Simulation summary

With DFT (PBEsol), we obtain for cubic CoAlSb in F-43m, no. 216 a net moment of 0.00 μB per atom.
With r²SCAN, of the electrons alone, at long wavelengths, we obtain for hexagonal TlPbLaCl6 in P-6, no. 174 a birefringence of 0.006 and a refractive index of 2.098.
With r2SCAN meta-GGA, we obtain for hexagonal CsFe2O4 in P-62c, no. 190 a largest atomic moment of 3.12 μB, a magnetisation of 0.00 T and a lead of parallel spins over the best other order of -319 meV per magnetic atom.
With optB88-vdW, we obtain for trigonal AgCuGa in P3m1, no. 156 a volume of 15.6 Å³ per atom.
Calculations on rhombohedral W6Co6Si in R-3m, no. 166 with r2SCAN meta-GGA yield a mismatch between the filled Co d states and palladium's of 0.24 eV.
Calculations on NbMoAlC in P-6m2 with DFT (PBEsol) yield a lowest optical phonon at the zone centre (negative if imaginary) of 81.68 cm⁻¹, a resistivity from phonons at 300 K (in the basal plane) of 15.31 μΩ cm, a resistivity from phonons at 300 K (along c) of 59.79 μΩ cm, an electron-phonon coupling constant λ of 0.350 and an electrons' mean free path at 300 K of 7.668 nm.
With HSE06 hybrid DFT, we obtain for BaOs2O6 in P-31m a computed least direct gap of 2.37 eV and a density of 7.46 g/cm³.
Calculations on zinc-blende ZnS with DFT (PBEsol) yield a bulk modulus of 79 GPa. Experimentally, it has a bulk modulus of 77 GPa (zincblende, low-temperature limit).